Calculated properties

According to r2SCAN meta-GGA, monoclinic sodium strontium nickel fluoride Na2SrNiF6 (Pc) (element: Na) has an energy above hull after full Na removal of 21 meV per atom.